We ran r2SCAN+D4 on chalcopyrite AgAlSe2 [I-42d] and found that its total magnetic moment is 0.00 μB per formula unit.
We ran r²SCAN on Mn1 Zn5 Zr6 [Immm, #71] and found that its total magnetic moment is 0.00 μB per formula unit.
We ran r²SCAN on CsNi30Be16As2 [P4/mmm] (remark: the magnetic order is undecided) and found that its total magnetic moment is 2.27 μB per formula unit.
We ran r2SCAN+rVV10 on Rb3LaSb2O6 [P-3m1] and found that its total magnetic moment is 0.00 μB per formula unit.
When Ga1 Zr2 [I4/mcm, #140] is calculated with r²SCAN, the total magnetic moment is 0.00 μB per formula unit.
When Co1 Cr1 O6 Y2 [R-3, #148] is calculated with r2SCAN-L (remark: another spin order may be lower), the total magnetic moment is 3.0 μB per formula unit.
We ran r²SCAN on B2 Ir5 Sc2 V1 [P4/mbm, #127] and found that its total magnetic moment is 0.00 μB per formula unit.
We ran r²SCAN on RbKTe3 [Pmmn] and found that its total magnetic moment is 0.00 μB per formula unit.
We ran r²SCAN on Cu5 Mn1 Sn2 [Amm2, #38] and found that its total magnetic moment is 0.00 μB per formula unit.
When MnCoSn [Cmcm] is calculated with r²SCAN, the total magnetic moment is 0.00 μB per formula unit.
When F4 Ge1 Pb1 [P4/nmm, #129] is calculated with r2SCAN+rVV10, the total magnetic moment is 0.00 μB per formula unit.
We ran r²SCAN on HfVSi2O7 [C2] (remark: other calculations of this phase find no net moment) and found that its total magnetic moment is 3.00 μB per formula unit.